r²SCAN+U run on CNiO₃ in Pna2₁ finished: unit cell volume (Z = 4) = 200.0 Å³
r²SCAN run on ZrTi3C2 in P-3m1 finished: unit cell volume = 172.4 Å³, number of formula units Z = 2
r²SCAN run on Au₂BeBrI₃ in Cm (remark: doubtful: this method may have relaxed the cell to another structure than the given one) finished: unit cell volume (Z = 2) = 477.8 Å³
r²SCAN+rVV10 run on BaCs₂ in P6₃/mmc finished: unit cell volume = 528.2 Å³, number of atoms in the cell = 6